Calculated properties

Q: What does r2SCAN with HSE06 band edges give for Li_Cd in Cd1 Cu2 Ge1 S3 Se1 in Cm, monoclinic (in the growth that favours it most)?
A: The formation energy at the VBM for charge state 0 is 0.86 eV and the formation energy at the VBM for charge state -1 is 0.92 eV.

Task: estimate the r2SCAN+rVV10 with HSE06 band edges result for Bi vacancy in BaMg5Bi4 in P-3m1 (site 2d at 1/3 2/3 0.4, in the growth that favours it most).
Answer: formation energy at the VBM for charge state -3 4.62 eV

Q: What does r2SCAN+rVV10 with HSE06 band edges give for a native zinc interstitial in ZnTe (zinc telluride) in F$\bar{4}$3m (at the chemical potential limit most favorable to the defect)?
A: The formation energy at the VBM for charge state +2 is 0.20 eV, the formation energy at the VBM for charge state +1 is 1.16 eV, the formation energy at the VBM for charge state 0 is 2.36 eV and the formation energy at the VBM for charge state -1 is 5.08 eV.

Q: What does r2SCAN with HSE06 band edges give for a substitutional phosphorus impurity in 4H-germanium in P6$_{3}$/mmc (4f site at (1/3, 2/3, 0.16), at the chemical potential limit minimizing the defect formation energy)?
A: The formation energy at the VBM for charge state +1 is 0.24 eV, the formation energy at the VBM for charge state 0 is 0.80 eV and the formation energy at the VBM for charge state -1 is 1.92 eV.

Task: estimate the r2SCAN with HSE06 band edges result for interstitial Bi in Bi2Si3O9 in P63/m (in the growth that favours it most) (remark: further charges may be stable).
Answer: formation energy at the VBM for charge state +3 -4.36 eV, formation energy at the VBM for charge state +2 -1.75 eV, formation energy at the VBM for charge state +1 1.43 eV, formation energy at the VBM for charge state 0 5.71 eV, formation energy at the VBM for charge state -1 8.85 eV and formation energy at the VBM for charge state -2 13.51 eV

Task: estimate the r2SCAN+rVV10 with HSE06 band edges result for an arsenic-for-sulfur substitution in CsDyS$_{4}$ in P4/nbm (at the chemical potential limit most favorable to the defect).
Answer: formation energy at the VBM for charge state 0 2.61 eV and formation energy at the VBM for charge state -1 3.22 eV

Task: estimate the r2SCAN with HSE06 band edges result for Li on Zn's site in Zn5SeS4 in I-4m2 (site 4e at 0 0 0.4, in the growth that favours it most).
Answer: formation energy at the VBM for charge state +1 1.48 eV, formation energy at the VBM for charge state 0 1.31 eV and formation energy at the VBM for charge state -1 1.43 eV

Task: estimate the r2SCAN with HSE06 band edges result for Mo on Al's site in Al2Mo3O12 in Pbcn (in the growth that favours it most).
Answer: formation energy at the VBM for charge state -3 16.66 eV

Q: What does r2SCAN with HSE06 band edges give for Sn on Te's site in P2Te2O9 in Cc (site 4a at 0.03 0.47 0.06, in the growth that favours it most) (remark: further charges may be stable)?
A: The formation energy at the VBM for charge state 0 is 1.35 eV, the formation energy at the VBM for charge state -1 is 4.56 eV and the formation energy at the VBM for charge state -2 is 7.83 eV.

Q: What does r2SCAN with HSE06 band edges give for a calcium-for-sodium substitution in NaPO$_{3}$ (sodium metaphosphate) in P$\bar{1}$ (2i, frac. coords. 0.42 0.74 0.7, growth conditions minimizing the defect's E$_{form}$) (remark: further charges may be stable)?
A: The formation energy at the VBM for charge state +1 is -3.18 eV and the formation energy at the VBM for charge state -1 is 6.52 eV.

Task: estimate the r2SCAN with HSE06 band edges result for B on N's site in BN in F-43m (in the growth that favours it most).
Answer: formation energy at the VBM for charge state +2 3.33 eV, formation energy at the VBM for charge state +1 3.87 eV, formation energy at the VBM for charge state 0 5.47 eV, formation energy at the VBM for charge state -1 8.03 eV and formation energy at the VBM for charge state -2 12.08 eV

Task: estimate the r2SCAN with HSE06 band edges result for Ho on Zn's site in ZnGaON in Pca21 (in equilibrium with the phases into which the crystal would decompose) (remark: further charges may be stable).
Answer: formation energy at the VBM for charge state +1 -0.32 eV and formation energy at the VBM for charge state 0 2.33 eV